Calculated properties

We ran MACE-MPA-0 (machine-learned potential) on Sc2GeTe in P63/mmc and found that its volume is 23.4 Å^3/atom.

When Sr2CaGe2N2 in P21/m is calculated with HSE06 hybrid DFT, the calculated band gap is 0.00 eV.